| Compound | Symmetry | Theory | Theoretical density [g/cc] | Energy relative to competing phases [meV atom⁻¹] | Cohesive energy (E_coh) [eV per atom] |
|---|---|---|---|---|---|
| mercury platinum selenide (HgPtSe₃) | C2/m, no. 12 | r²SCAN+rVV10 | 9.03 | 52 | 3.31 |